Simulation summary

With PET-OMat-S (machine-learned potential), we obtain for titanium iron arsenide (TiFeAs) in P-62m, #189 a unit-cell volume (9 atoms) of 125.5 Å³. With DFT (r2SCAN), we obtain for intermetallic Mn2Ga2Sn in P-3m1, #164 a cell volume V of 87.97 Å³ and a number of atoms in the cell of 5. Calculations on intermetallic Sc3Zr in P-6m2, #187 with DFT (PBEsol) yield a volume of the conventional unit cell (Z = 1) of 93.00 Å³. With r2SCAN+rVV10, we obtain for strontium lead bromide (SrPb2Br6) in C2/m, #12 a unit cell volume (18 atoms) of 624.1 Å³ and a volume per atom of 34.67 Å³.